Calculations on 119Sn Mössbauer spectroscopy of Ba5Sn2 in Ibam with r2SCAN meta-GGA yield a Sn Mössbauer shift δ (w.r.t. CaSnO3 or SnO2) of 1.90 mm/s, a Sn Mössbauer ΔEQ of 0.24 mm/s, a Sn-site Vzz of -2.94 ×10²¹ V/m² and a Sn-site field-gradient asymmetry parameter of 0.02.
With r2SCAN+rVV10, we obtain for C12H21N2NaS in P-1 an incompressibility of 12 GPa.
Calculations on CuGaSi2O6 in R3 (biaxial ε∥ = +1%, (0001) plane) with r2SCAN meta-GGA (remark: doubtful) yield a directional harmonic mean hole mass ⟨1/mh*⟩⁻¹ of 4.402 mₑ.
Calculations on SrCa2VF8 in P2/m with r2SCAN+U yield a single-crystal elastic constant C11 of 113 GPa, a single-crystal elastic constant C12 of 65.2 GPa, a single-crystal elastic constant C13 of 49.3 GPa, a single-crystal elastic constant C22 of 144 GPa, a single-crystal elastic constant C23 of 54.1 GPa and a single-crystal elastic constant C33 of 158 GPa.